Simulation summary

crystal & symmetry & case & method & remark & result \\
\hline
Ca$_{4}$Ti$_{4}$O$_{11}$ (calcium titanium oxide) & P1 & - & r²SCAN+U & - & m$_{e}$* at 5° from b 0.62 m_0; effective electron mass at 5° to the a* axis 0.78 m_0; conduction-band effective mass along c 34 m_0 \\
WGe2 & I4/mmm & - & r2SCAN & - & bulk modulus B 191 GPa \\
InAlP2 & P-4m2 & In vacancy & r²SCAN with HSE06 band edges & - & ε(3−/2−) − E$_{v}$ 1.48 eV; E$_{c}$ − ε(3−/2−) 0.79 eV \\
Ra$_{3}$In$_{4}$Se$_{5}$ (radium indium selenide) & P$\bar{3}$m1 & - & HSE06 & - & computed E$_{g}$ 1.43 eV \\
Mo$_{6}$YSe$_{4}$S$_{4}$ & P1 & - & r2SCAN & - & n(Y 4d) per atom summed over filled states 1.7; n(Mo 4d) per atom summed over filled states 5.2; occupied Mo 4d band center relative to the Fermi level -2.52 eV; n(Se 4p) per atom summed over filled states 4.4; occupied Se 4p band center relative to the Fermi level -3.55 eV; n(S 3p) per atom summed over filled states 4.5 \\
CuCrHfS$_{4}$ (copper chromium hafnium sulfide) & Imma & - & r2SCAN & - & rms displacement of Hf along the a axis at 298 K 0.094 angstrom; root-mean-square displacement of hafnium atoms along b at 298 K 0.083 angstrom; root-mean-square displacement of hafnium along the c axis at 298 K 0.095 angstrom; rms displacement of S along the a axis at 298 K 0.080 angstrom; root-mean-square displacement of sulfur atoms along b at 298 K 0.083 angstrom; root-mean-square displacement of sulfur along the c axis at 298 K 0.085 angstrom \\
PtSi deposited on CdSe(000$\bar{1}$) & - & - & r²SCAN with HSE06 band edges & this method failed a lab check: a barrier's change between two contacts on one III–V crystal; this method failed a lab check: a barrier's change between two nitrides or other such compounds on Si or Ge & n-SBH -0.23 eV; p-SBH 1.64 eV \\
LaYRu & I4mm & - & r²SCAN+rVV10 & - & principal component of the electric field gradient at the lanthanum site -13.0 ×10²¹ V/m²; η$_{Q}$(La) 0.00; magnitude of e²qQ/h at the La site 65.0 MHz; maximum lanthanum nuclear quadrupole resonance (NQR) frequency 13.9 MHz; principal component of the electric field gradient at the yttrium site -0.01 ×10²¹ V/m²; principal component of the electric field gradient at the ruthenium site 5.56 ×10²¹ V/m² \\
C$_{7}$H$_{18}$Br$_{2}$N$_{4}$OPdS & P$\bar{1}$ & - & r²SCAN+rVV10 shifted to the HSE06 gap & - & refractive index at 589 nm for light polarized at 42° to b 1.67; refractive index at 589 nm in a direction 38° from the a axis 1.90; refractive index (589 nm, 38° from c) 1.94 \\
silver fluorosulfonate & P2$_{1}$ & - & GW (G0W0 from r²SCAN) & - & computed E$_{g}$ 5.74 eV \\
YCoF$_{7}$ (yttrium cobalt fluoride) & P2$_{1}$/c & - & r²SCAN+U & - & magnetic moment per atom 0.00 μ_B/atom \\
Al4NP3 & Amm2 & -0.75% biaxial strain in the (001) plane & GFN1-xTB (tight binding) & - & E(ε) − E(0) 0.691 meV per atom; average in-plane normal stress (+ tensile, − compressive) -0.774 GPa \\